Within AM05, ScZrN₂ [P4/mmm, No. 123] (uniaxially strained by -1.5% along [110], zero transverse strain) is found to have an electronic DOS in a window of about ±0.2 eV centered on the Fermi energy of 0.219 states/eV per atom and a ⟨v_F⟩ of 8.823 10⁵ m/s.